Computed values

According to r2SCAN+D3(BJ), C7H5P (Pc) has a unit cell volume (26 atoms) of 309.2 Å³ and a volume per atom of 11.89 Å³.

According to MACE-MPA-0 (machine-learned potential), Ba3ZrTiRuO9 (Amm2) has a volume of the conventional unit cell (Z = 2) of 421.1 Å³.

At the PET-OMAD-S (machine-learned potential) level, KNa3Ag8S6 (Cm) shows a conventional cell volume of 728.8 Å³ and a number of atoms in the cell of 36.

At the AM05 level, Zr3TiN4 (Pm-3m) shows a cell volume of 90.07 Å³, a number of formula units Z of 1 and a volume per atom of 11.26 Å³.